Computed values

crystal, symmetry, functional, result
triclinic C₂₃H₂₇N₃O₃S, "P1, triclinic", r²SCAN+rVV10, mean Bader charge (C) 0.09 e; mean Bader charge (H) 0.10 e; mean Bader charge (O) -1.42 e; mean Bader charge (N) -1.30 e; mean Bader charge (S) 3.41 e
monoclinic Rb₈Rh₃O₈, "C2/m, monoclinic", r²SCAN+rVV10, mean Bader charge (Rb) 0.82 e; mean Bader charge (Rh) 0.68 e; mean Bader charge (O) -1.07 e